Compound; Space group; System; Functional; Remark; Result
RbCsMgBrCl3; I4mm; -; SCAN+rVV10; -; average volume per atom 30 Å^3/atom
amorphous Nb51Ti49 oxide; -; -; r2SCAN+rVV10; a learned potential made the glass; "isochoric specific heat capacity from harmonic phonons at 500 K 0.667 J g⁻¹ K⁻¹; isochoric specific heat capacity from harmonic phonons at 600 K 0.692 J g⁻¹ K⁻¹"
CuCs₂F₈; No. 12; -; r2SCAN; -; "m*_DOS (electrons) 4.7 mₑ; effective density of states in the conduction band at 300 K 2.5e+20 per cm³; gap to the next-higher conduction band in the same spin channel 2.13 eV; separation between the spin-up and spin-down conduction band minima 0.52 eV; hole effective mass mh* 28 mₑ; hole DOS effective mass 15 mₑ"
WSb₁₄O₂₄; No. 1; -; r2SCANh; -; average volume per atom 18 Å^3/atom
TaTi; No. 129; -; r2SCAN; -; "ε′(633 nm) -4.8; ε2 at 633 nm 10"
Ag3GeP7; P21/m; -; r2SCAN; -; CBM effective mass 0.41 mₑ
CdGa2SnAs4; I-42m; electrons; r2SCAN + spin-orbit coupling; The undoped crystal's own electrons and holes change the coefficient by 10 μV/K or more up to 10¹⁸ per cm³ at 600 K and up to 10¹⁸ at 900 K, and the second set's often at heavier doping and lower temperature too. Those values hang on the gap, and on giving electrons and holes the same relaxation time. r2SCAN usually makes a gap too narrow. HSE06 gives these bands a gap of 0.57 eV; "thermoelectric power at 600 K and a carrier density of 1e+18 cm⁻³ -151 μV K⁻¹; thermoelectric power at 600 K and a carrier density of 1e+19 cm⁻³ -71 μV K⁻¹"
Sr6AsP2At3; C2/m; +2% uniaxial strain along [100]; SCAN; doubtful; CBM effective mass 0.45 mₑ
GaMnCa₂S₅; No. 36; absolute temperature 300 K; r2SCAN; -; "v_median of heat carriers along the axis of smallest κ 1.6 km s⁻¹; median lifetime of heat-carrying phonons along the direction of lowest thermal conductivity 8.4 ps"
tungsten(IV) oxide; No. 225; biaxial ε∥ = +0.5%, (001) plane; HSE06; -; "mean density of states in a window of roughly ±0.2 eV centred on EF 0.578 states/eV per atom; mean Fermi speed 2.125 10⁵ m/s; strain energy -31.60 meV per atom; average in-plane normal stress (+ tensile, − compressive) -12.03 GPa"
body-centered cubic Li(111) on a monoclinic Pt₃Si(111̄) substrate; -; -; r2SCAN+rVV10; -; "work per unit area to separate the interface into two free surfaces 2.87 J/m²; shortest nearest-neighbor distance across the interface 2.40 Å; work function of Li minus that of Pt₃Si -2.48 eV"
Rh(111) on Y2Si2O7(110) (thortveitite structure); -; -; r2SCAN+rVV10; -; interfacial distance 2.16 Å